[vdW-DF-C09] Sn₂Pd₅La (I4/mmm, #139) (remark: doubtful: it includes the strain energy of another functional's geometry): energy of mixing from Pd3Sn and La3Sn in the Pm-3m structure = -37.12 meV/atom